[optB88-vdW] Ba3Sr2CaO6 (P-62m) (remark: doubtful: it includes the strain energy of another functional's geometry): enthalpy of mixing ΔH_mix from the P-6m2 end members BaSrO2 and BaCaO2 = 3.154 meV per atom